First-principles data

HSE06 hybrid DFT predicts that Co2RhIr (P4mm) has a computed band gap of 0.00 eV.